crystal, method, remark, result
AuPb2 with Al on 2 of 16 Pb sites, r2SCAN, it fails the test of stability, volume change vs. the unreacted elements -0.27 %; heat of formation -0.0711 eV/atom; formation energy relative to competing phases 0.0607 eV/atom
Cu6Sn5 phase, r2SCAN, -, volume change vs. the unreacted elements -5.93 %; heat of formation -40.8 kJ/mol; formation energy relative to competing phases 9.1 kJ/mol; elastic modulus (E) 118.600 GPa; bulk modulus (K) 94.1 GPa; isotropic shear modulus G 46.0 GPa
PtGa2 phase, r2SCAN, -, volume change vs. the unreacted elements -2.71 %; heat of formation -182.4 kJ/mol; formation energy relative to competing phases -12.6 kJ/mol; elastic modulus (E) 66.7 GPa; bulk modulus (K) 135 GPa; isotropic shear modulus G 24 GPa
Au5Sn phase, r2SCAN, -, volume change vs. the unreacted elements -4.27 %; heat of formation -16.14 kJ/mol; formation energy relative to competing phases 21.0 kJ/mol; elastic modulus (E) 48.6 GPa; bulk modulus (K) 130 GPa; isotropic shear modulus G 17 GPa
NiAl with Cu substituted for 4 of the 10 Ni atoms, r2SCAN, -, volume change vs. the unreacted elements -9.25 %; heat of formation -0.515 eV/atom; formation energy relative to competing phases 0.015 eV/atom
Ag9In4, r2SCAN, -, volume change vs. the unreacted elements -6.21 %; heat of formation -70.3 kJ/mol; formation energy relative to competing phases -18 kJ/mol; elastic modulus (E) 99.8 GPa; bulk modulus (K) 88 GPa; isotropic shear modulus G 38 GPa
Pd5Ga2 phase, r2SCAN, -, volume change vs. the unreacted elements -9.16 %; heat of formation -391.02 kJ/mol; formation energy relative to competing phases 0.49 kJ/mol; elastic modulus (E) 154.500 GPa; bulk modulus (K) 168.2 GPa; isotropic shear modulus G 57.4 GPa
PtSn2 with Pd on 1 of 7 Pt sites and Al on 3 of 14 Sn sites, r2SCAN, -, volume change vs. the unreacted elements -2.17 %; heat of formation -0.595 eV/atom; formation energy relative to competing phases 0.023 eV/atom
CuGa2 with Sn substituted for 7 of the 14 Ga atoms, r2SCAN, it fails the test of stability, volume change vs. the unreacted elements -2.51 %; heat of formation 0.0227 eV/atom; formation energy relative to competing phases 0.087 eV/atom
PdSn3, r2SCAN, -, volume change vs. the unreacted elements -5.93 %; heat of formation -116.0 kJ/mol; formation energy relative to competing phases 5.6 kJ/mol
Ag5Zn8 phase, r2SCAN, -, volume change vs. the unreacted elements -0.83 %; heat of formation -44.6 kJ/mol; formation energy relative to competing phases -14.7 kJ/mol
Cu5Sn4 with Pb substituted for 6 of the 12 Sn atoms, r2SCAN, it fails the test of stability, volume change vs. the unreacted elements -5.11 %; heat of formation 0.0507 eV/atom; formation energy relative to competing phases 0.0737 eV/atom
Ni5Al3 with Pt substituted for 5 of the 15 Ni atoms, r2SCAN, -, volume change vs. the unreacted elements -8.01 %; heat of formation -0.730 eV/atom; formation energy relative to competing phases 0.0030 eV/atom
Ni5Al3 with Cu substituted for 5 of the 15 Ni atoms, r2SCAN, -, volume change vs. the unreacted elements -8.33 %; heat of formation -0.476 eV/atom; formation energy relative to competing phases 0.040 eV/atom
"doubly substituted Ni5Sb2 (Ni → Zn at 10 of 20 Ni sites, Sb → In at 2 of 8 Sb sites)", r2SCAN, it fails the test of stability, volume change vs. the unreacted elements -12.0 %; heat of formation -0.0962 eV/atom; formation energy relative to competing phases 0.13 eV/atom
"doubly substituted AuSn (Au → Pd at 3 of 10 Au sites, Sn → Al at 5 of 10 Sn sites)", r2SCAN, it fails the test of stability, volume change vs. the unreacted elements 1.17 %; heat of formation -0.373 eV/atom; formation energy relative to competing phases 0.084 eV/atom